We ran r²SCAN on Sc3RhAu2 (space group P4/mmm) and found that its reflectance (450 nm) is 26 %, its reflectance (550 nm) is 34 %, its reflectance (633 nm) is 50 % and its reflectance (650 nm) is 54 %.
When ZrFe₃Ge₂ (space group P6₃/mmc, #194) is calculated with r²SCAN, the electrons per atom (filled shells, Zr 4d) is 3.2, the band centre from the Fermi level (filled shells, Zr 4d) is -2.33 eV, the electrons per atom (filled shells, Fe 3d) is 6.8, the band centre from the Fermi level (filled shells, Fe 3d) is -2.65 eV, the electrons per atom (filled shells, Ge 4s) is 1.4 and the band centre from the Fermi level (filled shells, Ge 4s) is -9.66 eV.
When Cd₃Sn₃Se₅Te (space group C2/m, #12) is calculated with vdW-DF3-opt2, the density of states within about 0.4 eV of the Fermi level is 0.203 states/eV per atom.
When C₈H₆Cl₂HgN₄ (space group P2/c, #13) is calculated with r2SCAN+rVV10, the shear modulus is 6.6 GPa, the Young's modulus is 17.8 GPa, the Poisson ratio is 0.35, the density is 2.93 g/cm³, the hydrostatic bulk modulus is 19.0 GPa and the universal anisotropy index is 6.2.
When a Sb_{Cr} center in C15 NbCr₂ (substitution level 1/16) is calculated with GGA-PBEsol, the substitution energy is 0.0 eV.
We ran RPA@r2SCAN on IrPdNi₂Si₂ (space group P4mm, #99) and found that its formation energy is -0.5 eV per atom.
We ran r²SCAN on TaVSi₂P₂ (space group P4mm, #99) (fixed TaVSi₂As₂ cell) and found that its lowest optical phonon at the zone centre (negative if imaginary) is 117.2 cm⁻¹.
We ran r²SCAN on Mn₅As₄ (space group P4̄3m, #215) and found that its density is 4.83 g/cm³, its energy above competing phases is 123 meV/atom, its cohesive energy is 3.38 eV/atom and its states at Fermi level is 0.34 per eV per atom.
We ran r2SCAN+U on V₆O₁₃ (space group C2/m, #12) and found that its net magnetic moment is 0.2 μB per atom.
When P4/nmm WO3(001) on Fdd2 Ag2O3(010) is calculated with r2SCAN+rVV10 with HSE06 band edges, the valence offset (film less substrate) is -0.841 eV and the conduction offset (film less substrate) is -0.877 eV.
We ran r²SCAN on Sc₂FePd₉ (space group P4/mmm, #123) and found that its nearest neighbours (Fe–Pd) is 2.72 Å, its nearest neighbours (Pd–Pd) is 2.72 Å and its nearest neighbours (Sc–Pd) is 2.78 Å.
We ran rev-vdW-DF2 on Ti₂TaMoCu₂ (space group P4mm, #99) (1:1 superlattice) and found that its density of states within about 0.4 eV of the Fermi level is 0.747 states/eV per atom.
When Mg₂Zr₂Zn (space group I4/mmm, #139) is calculated with GGA-PBEsol, the resistivity at 300 K is 38 μΩ cm.
We ran r²SCAN on RbCm(SO₄)₂ (space group P2/c, #13) and found that its formation energy is -2.2 eV per atom.
When Cu₂ZnIrO₆ (space group P1, #1) is calculated with r²SCAN, the Neel temperature is 194 K, the mean field temperature is 339 K, the Curie Weiss temperature is -218 K, the magnon bandwidth is 203 meV and the fastest magnon speed is 48 km/s.
When Ca₂Ni₃AlGe₄ (space group P4̄m2, #115) is calculated with r²SCAN, the resistivity times mean free path along worst axis is 19.9 ×10⁻¹⁶ Ω m².
When CuRh₂Te₄ (space group Fd3̄m, #227) is calculated with HSE, the calculated band gap is 0.0 eV.
When a C_{O} center in orthorhombic AgAlO₂ (4a site at (0.12, 0.17, 0.44)) is calculated with r2SCAN with HSE06 band edges, the unpaired electrons (charge +2) is 0.00, the unpaired electrons (charge +1) is 1 and the unpaired electrons (charge -1) is 1.
We ran r²SCAN on Si₃As₄ (space group P4̄3m, #215) (for T = 300 K) and found that its cubic forces at classical thermal displacements percent of harmonic is 16, its four phonon percent of heat carrying phonons scattering is 5 and its tunnelling percent of conductivity is 1.
When HfNbNiGe₂ (space group C2/m, #12) is calculated with r²SCAN, the mean interband ε2 from 800 to 2500 nm is 30.
When K₂AuBr₂Cl₂ (space group Cmmm, #65) is calculated with r²SCAN, the lowest optical phonon at the zone centre (negative if imaginary) is 47.20 cm⁻¹.
We ran r²SCAN on Gd₄Cu₂O (space group I4/mmm, #139) (remark: metallic, and in good metals electrons carry most of the heat) and found that its bulk over shear modulus is 2.75, its longitudinal sound speed is 3.61 km/s, its transverse sound speed is 1.79 km/s, its mean sound speed is 2.01 km/s, its Debye temperature is 213 K and its minimum lattice thermal conductivity is 0.51 W/(m K).
We ran r2SCAN+rVV10 on Ba₄AuTe₃ (space group Pmmm, #47) and found that its nearest neighbours (Ba–Au) is 3.42 Å and its nearest neighbours (Ba–Te) is 3.46 Å.
When ScZrSn (space group P4/nmm) is calculated with r²SCAN, the elastic constant (C11) is 108 GPa, the elastic constant (C12) is 83.4 GPa, the elastic constant (C13) is 49.3 GPa, the elastic constant (C33) is 176 GPa, the elastic constant (C44) is 40.8 GPa and the elastic constant (C66) is 51.0 GPa.